Computed values

Ba2MgAu3Al4 (space group P-4m2)
functional: r2SCAN
orbital-resolved DOS at EF for Ba 5d (eV⁻¹ per Ba atom): 0.75
orbital-resolved DOS at EF for Au 5d (eV⁻¹ per Au atom): 0.098
orbital-resolved DOS at EF for Al 3p (eV⁻¹ per Al atom): 0.80

PuCe2La3N6 (space group C2/m)
functional: r2SCAN
orbital-resolved DOS at EF for N 2p (eV⁻¹ per N atom): 0.037

PtMn2Hf3 (space group P4/mmm)
functional: r2SCAN
orbital-resolved DOS at EF for Hf 5d (eV⁻¹ per Hf atom): 0.14
orbital-resolved DOS at EF for Mn 3d (eV⁻¹ per Mn atom): 0.58
orbital-resolved DOS at EF for Pt 5d (eV⁻¹ per Pt atom): 0.079

Fe8Ni (space group I4/mmm)
functional: r2SCAN
orbital-resolved DOS at EF for Fe 3d (eV⁻¹ per Fe atom): 0.35
orbital-resolved DOS at EF for Ni 3d (eV⁻¹ per Ni atom): 0.19

Hf4NbZn5 (space group P4/mmm)
functional: r2SCAN
orbital-resolved DOS at EF for Hf 5d (eV⁻¹ per Hf atom): 0.35
orbital-resolved DOS at EF for Nb 4d (eV⁻¹ per Nb atom): 0.39
orbital-resolved DOS at EF for Zn 3d (eV⁻¹ per Zn atom): 0.007

CuAsS (space group R-3m)
functional: r2SCAN+rVV10
orbital-resolved DOS at EF for Cu 3d (eV⁻¹ per Cu atom): 0.67
orbital-resolved DOS at EF for As 4s (eV⁻¹ per As atom): 0.043
orbital-resolved DOS at EF for As 4p (eV⁻¹ per As atom): 0.19
orbital-resolved DOS at EF for S 3p (eV⁻¹ per S atom): 1.01

CuHoGe (space group P63/mmc)
functional: r2SCAN
orbital-resolved DOS at EF for Ho 5d (eV⁻¹ per Ho atom): 0.52
orbital-resolved DOS at EF for Cu 3d (eV⁻¹ per Cu atom): 0.070
orbital-resolved DOS at EF for Ge 4s (eV⁻¹ per Ge atom): 0.005
orbital-resolved DOS at EF for Ge 4p (eV⁻¹ per Ge atom): 0.12

GaMgY2 (space group P4/mmm)
functional: r2SCAN
orbital-resolved DOS at EF for Y 4d (eV⁻¹ per Y atom): 0.75
orbital-resolved DOS at EF for Ga 4s (eV⁻¹ per Ga atom): 0.012
orbital-resolved DOS at EF for Ga 4p (eV⁻¹ per Ga atom): 0.21